Calculated properties

| Crystal | Space group | Case | Theory | Remark | Result |
|---|---|---|---|---|---|
| CrO(OH) | Pmn2₁ | - | r2SCAN+U | - | elastic tensor component C11 314 GPa; elastic tensor component C12 111 GPa; elastic tensor component C13 98.4 GPa; elastic tensor component C22 295 GPa; elastic tensor component C23 124 GPa; elastic tensor component C33 368 GPa |
| α-Zr | P6₃/mmc | - | r2SCAN | - | ε2^inter(0.5 eV) 35; ε2^inter(0.75 eV) 62; ε2^inter(1 eV) 40; ε2^inter(1.25 eV) 41; ε2^inter(1.5 eV) 39; ε2^inter(2 eV) 29 |
| Zr₃Sn₂S₈ | C2/m | n-type carriers | HSE06 + SOC | - | peak τ-scaled power factor σS²/τ at 300 K 6.6 ×10¹⁰ W/(m K² s); peak τ-scaled power factor σS²/τ at 600 K 19 ×10¹⁰ W/(m K² s); peak τ-scaled power factor σS²/τ at 900 K 31 ×10¹⁰ W/(m K² s) |
| Pm-3m CoAl(110) on Cmcm SrSn(010) | - | - | r2SCAN+rVV10 | - | interfacial work of separation 1.38 J/m2; shortest distance across the interface 2.67 Å; CPD 2.84 eV |
| NaLiCeS₃ | P2₁/m | - | r2SCAN | - | Ce 5d electron count per atom (filled states) 2.2; Ce 4f electron count per atom (filled states) 1.0; barycentre of the filled part of the Ce 4f band referenced to the valence band edge Ev -0.73 eV; S 3p electron count per atom (filled states) 4.8; barycentre of the filled part of the S 3p band referenced to the valence band edge Ev -1.33 eV |
| crystalline Ta on top of a-Al₂O₃ | - | - | r2SCAN | a learned potential made the glass | work function of the separated electrode 4.744 eV; unrelaxed W_sep 3.419 J/m2 |
| CsRbTlBr3 | P21/m | - | r2SCAN+rVV10 shifted to the HSE06 gap | - | optical absorption edge at 1 μm⁻¹ (direct transitions only) 4.19 eV; computed blueshift of the absorption onset from the bandgap 0.11 eV; optical absorption edge at 10 μm⁻¹ (direct transitions only) 4.89 eV; direct contribution to the absorption coefficient at 589 nm 0.00 per μm; maximum theoretical PV efficiency for a 0.5-micrometer-thick absorber (direct absorption only) 0.0 % |
| NiPd₆Ga₂ | Fmmm | - | r2SCAN | - | ρλ product along the least favorable axis 18.6 ×10⁻¹⁶ Ω m² |
| CuAsTe₃ | Cmc2₁ | - | r2SCAN+rVV10 | - | average volume per atom 27.8 Å^3/atom |
| weberite-type Ag₂MgCrF₇ | Imma | - | r2SCAN+U | - | average volume per atom 13.0 Å^3/atom |
| Ba₂RuH₆ | Fm3̄m | - | r2SCAN | - | average volume per atom 14.4 Å^3/atom |
| SrAu11Ga | C2/m | - | r2SCAN | - | ⟨V_Bader⟩(Sr) 18.1 Å3; ⟨V_Bader⟩(Au) 19.9 Å3; ⟨V_Bader⟩(Ga) 12.4 Å3 |
| Ni₃Ga₄ | Ia3̄d | - | r2SCAN | - | electronic density of states at the Fermi level N(EF) 0.39 per eV per atom |
| (SiO₂)₀.₉₀₇(B₂O₃)₀.₀₆(P₂O₅)₀.₀₃₃ glass | - | - | r2SCAN | a learned potential made the glass | zero-frequency dielectric constant 3.754 |
| Mg3Ir2In2 | R-3m | - | r2SCAN | - | hyperbolic bandwidth 0.00 eV; avg. Im ε_inter for λ from 800 to 2500 nm 25 |
| Y4MgIr | F-43m | - | r2SCAN | - | modulus of rigidity 23.0 GPa; modulus of elasticity 60.8 GPa; Poisson's ratio 0.32; volumetric mass density 5.79 g cm⁻³; B 57.9 GPa; universal anisotropy index A^U 0.09 |
| orthorhombic SiP₂ | Pbam | substitutional Ge on the P site, site 4h at 0.11 0.61 0.5 | HSE06 | - | (1+/0) level relative to the valence band maximum 0.22 eV; (1+/0) level's depth below the conduction band minimum 1.66 eV; (0/1-) level relative to the valence band maximum 0.90 eV; (0/1-) level's depth below the conduction band minimum 0.98 eV |
| Hf2Ir2Al | Immm | - | r2SCAN | - | real relative permittivity (n² − k²) at 633 nm -1.9; imaginary relative permittivity (2nk) at 633 nm 13 |
| CoPt₃Cu₂ | Pmm2 | neutral Co vacancy, 36-atom cell, from the pure elements | PBEsol | - | energy of formation 1.11 eV |
| PbB5O7F3 | Cmc21 | at 300 K | r2SCAN | - | intragranular κ_lat along the c axis (grain size 100 nm) 1.6 W/(m K) |
| C₃H₆N₈ | P1̄ | at 2 GPa | DSH | - | computed bandgap energy 6.77 eV |
| Cd3Zn2STe4 | Cm | - | PBEsol | - | average volume per atom 29.5 Å^3/atom |
| RbPt₂Se₃ | R3̄m | n-type carriers | r2SCAN + SOC | The undoped crystal's own electrons and holes change the coefficient by 10 μV/K or more up to 10¹⁸ per cm³ at 900 K, and the second set's often at heavier doping and lower temperature too. Those values hang on the gap, and on giving electrons and holes the same relaxation time. r2SCAN usually makes a gap too narrow. HSE06 gives these bands a gap of 1.53 eV | S (900 K, doping 1e+18 cm⁻³) -554 μV/K; S (900 K, doping 1e+19 cm⁻³) -435 μV/K; S (900 K, doping 1e+20 cm⁻³) -244 μV/K; S (900 K, doping 1e+21 cm⁻³) -85 μV/K |
| In₂TeS₂ | I4₁md | - | r2SCAN+rVV10 shifted to the HSE06 gap | - | computed blueshift of the absorption onset from the bandgap 0.05 eV; optical absorption edge at 10 μm⁻¹ (direct transitions only) 3.26 eV; direct contribution to the absorption coefficient at 589 nm 0.00 per μm; maximum theoretical PV efficiency for a 0.5-micrometer-thick absorber (direct absorption only) 10.9 % |
| AuOF | R3̄ | p-type conduction | HSE06 + SOC | The holes are so heavy that they may hop rather than move in bands, which the calculation assumes | peak τ-scaled power factor σS²/τ at 300 K 6.2 ×10¹⁰ W/(m K² s); peak τ-scaled power factor σS²/τ at 600 K 6.3 ×10¹⁰ W/(m K² s); peak τ-scaled power factor σS²/τ at 900 K 6.0 ×10¹⁰ W/(m K² s) |
| MgInTe₂ | R3̄m | - | r2SCAN+rVV10 | - | elastic tensor component C11 83.1 GPa; elastic tensor component C12 29.9 GPa; elastic tensor component C13 34.2 GPa; elastic tensor component C33 85.4 GPa; elastic tensor component C44 34.1 GPa; elastic tensor component C14 7.3 GPa |
| AlB2-type CrB2 | P6/mmm | +2% biaxial strain in the (0001) plane, other dimensions held | vdW-DF2 | doubtful | energy difference ΔE with respect to the unstrained lattice 11.62 meV/atom; mean in-plane stress (negative in compression) 11.14 GPa |
| Ti₅Pd₄Pt | P4/mmm | - | r2SCAN | - | minimum titanium–palladium bond distance d_min 2.77 Å; minimum titanium–platinum bond distance d_min 2.77 Å |
| CdInPS | R3m | (112̄0) face | r2SCAN+rVV10 | - | surface energy σ 0.71 J/m2 |
| LaYSn₆ | P4/mmm | - | r2SCAN | - | elastic tensor component C11 77.2 GPa; elastic tensor component C12 52.4 GPa; elastic tensor component C13 52.6 GPa; elastic tensor component C33 77.2 GPa; elastic tensor component C44 32.5 GPa; elastic tensor component C66 31.7 GPa |
| MgRh4Ga3 | R-3m | - | r2SCAN | - | minimum rhodium–gallium bond distance d_min 2.53 Å; minimum magnesium–rhodium bond distance d_min 2.64 Å |
| Fe₅O₃F₇ | C2 | - | r2SCAN+U | - | splitting between the top valence band and the next same-spin band 0.08 eV; energy separation between the spin-up and spin-down valence-band maxima 0.17 eV |